Calculated properties

With r²SCAN, we obtain for the Ge 3d photoelectron line of Ba3GeO [Pnma] (reference: germanium, in space group 227) a binding energy from the valence band top of 27.69 eV, a binding energy shift of -1.67 eV, an initial state part of the shift of -1.53 eV and a screening part of the shift of -0.14 eV. With HSE06, we obtain for the Ga 2p3/2 photoelectron line of luzonite-type In0.25Ga0.75As a binding energy from the valence band top of 1113.77 eV.